Cu2WS4/HfSSe van der Waals heterostructure
functional: HSE06 with r²SCAN's spin-orbit shift
theoretical lower sheet's gap: 1.41 eV
theoretical upper sheet's gap: 2.48 eV

ZrS3/CdI2 van der Waals heterostructure
functional: HSE06 with r²SCAN's spin-orbit shift
theoretical lower sheet's gap: 3.12 eV
theoretical upper sheet's gap: 2.01 eV

Mo0.5W0.5S2 on HfS2
functional: HSE06 with r²SCAN's spin-orbit shift
theoretical lower sheet's gap: 2.01 eV
theoretical upper sheet's gap: 2.05 eV

WTeS/WTe2 van der Waals heterostructure
functional: HSE06 with r²SCAN's spin-orbit shift
theoretical lower sheet's gap: 1.14 eV
theoretical upper sheet's gap: 1.65 eV